Computed values

RbPaNb2O8 (P-3m1)
functional: r2SCAN + SOC
valence spin splitting: 0.00 meV
valence spin splitting coefficient α: 0.00 eV Å
conduction spin splitting: 0.00 meV
conduction spin splitting coefficient α: 0.00 eV Å

RbNaAg2Se2 (P-3m1)
functional: r2SCAN + SOC
valence spin splitting: 0.00 meV
valence spin splitting coefficient α: 0.00 eV Å
conduction spin splitting: 0.00 meV
conduction spin splitting coefficient α: 0.00 eV Å

Fr2PCl7 (Fm-3m)
functional: r2SCAN + SOC
valence spin splitting: 0.00 meV
valence spin splitting coefficient α: 0.00 eV Å
conduction spin splitting: 0.00 meV
conduction spin splitting coefficient α: 0.00 eV Å

Ba6PoO8 (Fm-3m)
functional: r2SCAN + SOC
valence spin splitting: 0.00 meV
valence spin splitting coefficient α: 0.00 eV Å
conduction spin splitting: 0.00 meV
conduction spin splitting coefficient α: 0.00 eV Å

CsRbNa2S2 (P4mm)
functional: r2SCAN + SOC
valence spin splitting: 0.00 meV
conduction spin splitting: 0.00 meV

C24H18Cl2N4O2 (P-1)
functional: r2SCAN + SOC
valence spin splitting: 0.00 meV
valence spin splitting coefficient α: 0.00 eV Å
conduction spin splitting: 0.00 meV
conduction spin splitting coefficient α: 0.00 eV Å

CHN5O3 (Cc)
functional: r2SCAN + SOC
valence spin splitting: 1 meV
conduction spin splitting: 0.00 meV

hexagonal InGaO3
functional: r2SCAN + SOC
valence spin splitting: 0.00 meV
valence spin splitting coefficient α: 0.00 eV Å
conduction spin splitting: 0.00 meV
conduction spin splitting coefficient α: 0.00 eV Å

C15H7NO3S (P-1)
functional: r2SCAN + SOC
valence spin splitting: 0.00 meV
valence spin splitting coefficient α: 0.00 eV Å
conduction spin splitting: 0.00 meV
conduction spin splitting coefficient α: 0.00 eV Å

Rb4SnGeSe6 (P1)
functional: r2SCAN + SOC
valence spin splitting: 7 meV
conduction spin splitting: 0.00 meV

Cu2HgGeSe2S2 (C2)
functional: r2SCAN + SOC
valence spin splitting: 12 meV
valence spin splitting coefficient α: 0.74 eV Å
conduction spin splitting: 1 meV
conduction spin splitting coefficient α: 0.37 eV Å

La7Nb3W4O30 (P-1)
functional: r2SCAN + SOC
valence spin splitting: 0.00 meV
valence spin splitting coefficient α: 0.00 eV Å
conduction spin splitting: 0.00 meV
conduction spin splitting coefficient α: 0.00 eV Å

YCuW2O8 (P-1)
functional: r2SCAN + SOC
valence spin splitting: 0.00 meV
valence spin splitting coefficient α: 0.00 eV Å
conduction spin splitting: 0.00 meV
conduction spin splitting coefficient α: 0.00 eV Å

Ca4Sn3GeN8 (R-3m)
functional: r2SCAN + SOC
valence spin splitting: 0.00 meV
valence spin splitting coefficient α: 0.00 eV Å
conduction spin splitting: 0.00 meV
conduction spin splitting coefficient α: 0.00 eV Å

C5H6Cl2HgI2N2 (P-1)
functional: r2SCAN + SOC
valence spin splitting: 0.00 meV
valence spin splitting coefficient α: 0.00 eV Å
conduction spin splitting: 0.00 meV
conduction spin splitting coefficient α: 0.00 eV Å

C7H3ClN4 (P21/c)
functional: r2SCAN + SOC
valence spin splitting: 0.00 meV
valence spin splitting coefficient α: 0.00 eV Å
conduction spin splitting: 0.00 meV
conduction spin splitting coefficient α: 0.00 eV Å

NaGaCl3 (P21/c)
functional: r2SCAN + SOC
valence spin splitting: 0.00 meV
valence spin splitting coefficient α: 0.00 eV Å
conduction spin splitting: 0.00 meV
conduction spin splitting coefficient α: 0.00 eV Å

RaSrTa2O7 (Immm)
functional: r2SCAN + SOC
valence spin splitting: 0.00 meV
valence spin splitting coefficient α: 0.00 eV Å
conduction spin splitting: 0.00 meV
conduction spin splitting coefficient α: 0.00 eV Å

Lu2CI2 (R-3m)
functional: r2SCAN + SOC
valence spin splitting: 0.00 meV
valence spin splitting coefficient α: 0.00 eV Å
conduction spin splitting: 0.00 meV
conduction spin splitting coefficient α: 0.00 eV Å

C13H13NO3S (P-1)
functional: r2SCAN + SOC
valence spin splitting: 0.00 meV
valence spin splitting coefficient α: 0.00 eV Å
conduction spin splitting: 0.00 meV
conduction spin splitting coefficient α: 0.00 eV Å

CdScNpO6 (P-31c)
functional: r2SCAN + SOC
valence spin splitting: 0.00 meV
valence spin splitting coefficient α: 0.00 eV Å
conduction spin splitting: 0.00 meV
conduction spin splitting coefficient α: 0.00 eV Å

KNbS3 (P21/m)
functional: r2SCAN + SOC
valence spin splitting: 0.00 meV
valence spin splitting coefficient α: 0.00 eV Å
conduction spin splitting: 0.00 meV
conduction spin splitting coefficient α: 0.00 eV Å

Na3Sc2SbTe6 (C2/m)
functional: r2SCAN + SOC
valence spin splitting: 0.00 meV
valence spin splitting coefficient α: 0.00 eV Å
conduction spin splitting: 0.00 meV
conduction spin splitting coefficient α: 0.00 eV Å

Sr3N2 (C2/m)
functional: r2SCAN + SOC
valence spin splitting: 0.00 meV
valence spin splitting coefficient α: 0.00 eV Å
conduction spin splitting: 0.00 meV
conduction spin splitting coefficient α: 0.00 eV Å

AgBSe2 (C2/c)
functional: r2SCAN + SOC
valence spin splitting: 0.00 meV
valence spin splitting coefficient α: 0.00 eV Å
conduction spin splitting: 0.00 meV
conduction spin splitting coefficient α: 0.00 eV Å

C12H12CdN10O2 (P21/c)
functional: r2SCAN + SOC
valence spin splitting: 0.00 meV
valence spin splitting coefficient α: 0.00 eV Å
conduction spin splitting: 0.00 meV
conduction spin splitting coefficient α: 0.00 eV Å

Zn3TeO6 (C2/c)
functional: r2SCAN + SOC
valence spin splitting: 0.00 meV
valence spin splitting coefficient α: 0.00 eV Å
conduction spin splitting: 0.00 meV
conduction spin splitting coefficient α: 0.00 eV Å

BaAl4Se7 (Pc)
functional: r2SCAN + SOC
valence spin splitting: 0.00 meV
valence spin splitting coefficient α: 0.09 eV Å
conduction spin splitting: 0.00 meV

InS (Immm)
functional: r2SCAN + SOC
valence spin splitting: 0.00 meV
valence spin splitting coefficient α: 0.00 eV Å
conduction spin splitting: 0.00 meV
conduction spin splitting coefficient α: 0.00 eV Å

C12H10BiI3N2 (P-1)
functional: r2SCAN + SOC
valence spin splitting: 0.00 meV
valence spin splitting coefficient α: 0.00 eV Å
conduction spin splitting: 0.00 meV
conduction spin splitting coefficient α: 0.00 eV Å

SrVSbO6 (P-31c)
functional: r2SCAN + SOC
valence spin splitting: 0.00 meV
valence spin splitting coefficient α: 0.00 eV Å
conduction spin splitting: 0.00 meV
conduction spin splitting coefficient α: 0.00 eV Å

Bi2Se3 (C2/m)
functional: r2SCAN + SOC
valence spin splitting: 0.00 meV
valence spin splitting coefficient α: 0.00 eV Å
conduction spin splitting: 0.00 meV
conduction spin splitting coefficient α: 0.00 eV Å